DFT results

r2SCAN run on Ba₂CdSn₂Zn [C2/m] (remark: doubtful: the cell and its end members may not have kept one structure) finished: enthalpy of mixing ΔH_mix from the P63/mmc end members BaZnSn and BaCdSn = 4.906 meV per atom